Calculated properties

| Compound | Symmetry | Theory | Result |
|---|---|---|---|
| Ag3Sn | I4/mmm, #139 | r²SCAN+rVV10 | current spin polarization (I_maj − I_min)/(I_maj + I_min) 0.00 %; rms Fermi velocity 10.74 10⁵ m/s; minimum plasma energy ħω_p over all directions 6.54 eV; product of bulk resistivity and electron mean free path 11.3 10⁻¹⁶ Ω m²; best-axis ρλ product 10.8 10⁻¹⁶ Ω m²; resistivity–mean free path product along the least favorable axis 12.7 10⁻¹⁶ Ω m² |
| BiIrSe2 | R-3m, #166 | r²SCAN+rVV10 | current spin polarization (I_maj − I_min)/(I_maj + I_min) 0.00 %; rms Fermi velocity 8.49 10⁵ m/s; minimum plasma energy ħω_p over all directions 1.03 eV; product of bulk resistivity and electron mean free path 26.9 10⁻¹⁶ Ω m²; best-axis ρλ product 18.6 10⁻¹⁶ Ω m²; resistivity–mean free path product along the least favorable axis 246.3 10⁻¹⁶ Ω m² |
| V5SiB2 | I4/mcm, #140 | r²SCAN | current spin polarization (I_maj − I_min)/(I_maj + I_min) 0.00 %; minimum plasma energy ħω_p over all directions 2.94 eV; largest principal value of the plasma frequency tensor 3.23 eV; product of bulk resistivity and electron mean free path 17.1 10⁻¹⁶ Ω m²; best-axis ρλ product 15.8 10⁻¹⁶ Ω m²; resistivity–mean free path product along the least favorable axis 17.8 10⁻¹⁶ Ω m² |
| Y4ZnSi3 | Pmm2, #25 | r²SCAN | current spin polarization (I_maj − I_min)/(I_maj + I_min) 54 %; minimum plasma energy ħω_p over all directions 1.69 eV; largest principal value of the plasma frequency tensor 3.75 eV; product of bulk resistivity and electron mean free path 27.1 10⁻¹⁶ Ω m²; best-axis ρλ product 13.5 10⁻¹⁶ Ω m²; resistivity–mean free path product along the least favorable axis 68.2 10⁻¹⁶ Ω m² |